Simulation summary

r2SCAN+rVV10 gives the (011) surface of HfTi2N4 (Cmcm) a work function of 5.69 eV. DFT-r2SCAN gives Au7In2Ge2 (C2/m) a width of hyperbolic range of 0.00 eV and a mean interband ε2 from 800 to 2500 nm of 64.